At the GGA-PBEsol level, Ir3NiSi2 [Ibam] shows a density of states N(E) averaged over approximately E_F ± 0.4 eV of 0.667 states/eV per atom and an energy relative to the P-4m2 ordering of 13.38 meV/atom.
According to r²SCAN, Sc2Pt5Ga [Pbam, #55] has an imaginary dielectric function ε_2 (interband only) at 0.5 eV of 39, an imaginary dielectric function ε_2 (interband only) at 0.75 eV of 25, an imaginary dielectric function ε_2 (interband only) at 1 eV of 19, an imaginary dielectric function ε_2 (interband only) at 1.25 eV of 21, an imaginary dielectric function ε_2 (interband only) at 1.5 eV of 26 and an imaginary dielectric function ε_2 (interband only) at 2 eV of 36.
According to r²SCAN+rVV10 shifted to the HSE06 gap, Cs2Ga6Ge3Te14 [P-3m1, #164] has a refractive index perpendicular to the c axis at 589 nm of 3.45 and a refractive index along the c axis at 589 nm of 3.29.
According to HSE, Sr2LuWO6 [C2/m] has a volume of 13.6 A^3/atom.
At the r²SCAN+rVV10 level, MnCr2Te6 [C2/m, #12] shows a density of states at the Fermi level with spin-orbit coupling of 0.34 per eV per atom.
According to r²SCAN, SrP [P-62m, #189] (remark: signs depend on the cell's orientation) has a second harmonic generation (SHG) coefficient d11 of -3.45 pm/V.
According to evGW0@r²SCAN, AgCdHgBSe4 [I-4, #82] has a calculated E_g (direct) of 0.768 eV.
According to r²SCAN + spin-orbit coupling, conduction electrons in TaVO5 [Pnma, #62] has a Seebeck coefficient α for a doping density of 1e+18/cm³ at 600 K of -576 μV K⁻¹, a Seebeck coefficient α for a doping density of 1e+19/cm³ at 600 K of -380 μV K⁻¹, a Seebeck coefficient α for a doping density of 1e+20/cm³ at 600 K of -199 μV K⁻¹ and a Seebeck coefficient α for a doping density of 1e+21/cm³ at 600 K of -66 μV K⁻¹.
According to r²SCAN, Mn3Ru [Cmcm, #63] has an imaginary dielectric function ε_2 (interband only) at 3 eV of 20 and an imaginary dielectric function ε_2 (interband only) at 5 eV of 8.1.
According to r²SCAN, Zr2Co3Pt [R-3m] has a K_0 of 170 GPa.
At the r²SCAN+rVV10 level, tetragonal YSi2 (103) on a GaSe (0001) (P6_3/mmc) substrate (remark: this method failed a lab check: work of separation) shows an ideal work of separation of 0.343 J m-2.
At the r²SCAN+rVV10 with HSE06 band edges level, a magnesium dopant on an aluminum site (MgAl) in BaGaAlTe4 [P4/nbm, #125] shows a (0/1−) CTL above the VBM of 0.10 eV and a (0/1−) CTL below the CBM of 1.57 eV.
At the r²SCAN+U level, La4MnSi3O13 [P6_3, #173] shows an average vibrational frequency of the lanthanum atoms of 137 1/cm, an average vibrational frequency of the manganese atoms of 165 1/cm, an average vibrational frequency of the silicon atoms of 591 1/cm and an average vibrational frequency of the oxygen atoms of 445 1/cm.
According to r²SCAN+U, AlCr2VO6 [R3, #146] has an average on-site plus induced spin moment μ_s per V of 2 μ_B.
According to r²SCAN, SrZr2O5 [P2_1/c, #14] has a volume of 11.8 A^3/atom.
At the r²SCAN with HSE06 band edges level, a lithium dopant on a cadmium site (LiCd) in CdSbS2Cl [Pnma, #62] (in the growth limit that most favours this defect) shows a defect formation enthalpy with the Fermi energy at midgap of 0.15 eV.
According to r²SCAN, MgYPdAg [F-43m, #216] has an enthalpy of formation of -0.54 eV per atom.
According to HSE, Al5As3Se3 [Cm, #8] has a calculated band gap E_g of 1.81 eV.
At the r²SCAN+rVV10 level, LaYAsSe [R3m] shows a closest Y–As contact distance of 2.88 Å, a closest Y–Se contact distance of 2.95 Å and a closest La–As contact distance of 3.00 Å.
At the r²SCAN with HSE06 band edges level, hydrogen at an interstitial site (H_{i}) in calcite-type InBO3 [R-3c, #167] (in the growth limit that most favours this defect) shows a defect formation energy ΔH_D,q (q = +1, E_F = E_V) of -1.63 eV and a defect formation energy ΔH_D,q (q = -1, E_F = E_V) of 6.39 eV.
At the r²SCAN level, Na6WO6 [R-3, #148] shows a max. phonon frequency of 733 1/cm, a phonon band centre of 312 1/cm, a Debye temperature θ_D from the average phonon frequency of 598 K, a largest phonon band gap of 78 1/cm, a phonon zero-point energy E_ZP of 57.9 meV/atom and a constant-volume specific heat (Cv, 298 K) of 0.631 kJ/(kg K).
According to mBEEF, Y3Sc3In2N8 [P2/m, #10] has an electron band mass of 0.36 m_e.
According to r²SCAN, Ta3W [R-3m] has a C_abs/V of a small sphere in water (400–700 nm) of 14 μm²/μm³ and a C_abs/V of a small sphere in water (700–1350 nm) of 6.2 μm²/μm³.
At the r²SCAN level, Mg2Nb2O7 [P-1] shows an elastic tensor component C44 of 45.5 GPa, an elastic tensor component C55 of 39.3 GPa, an elastic tensor component C66 of 29.2 GPa, an elastic tensor component C14 of 3.5 GPa, an elastic tensor component C15 of 7.1 GPa and an elastic tensor component C16 of -0.4 GPa.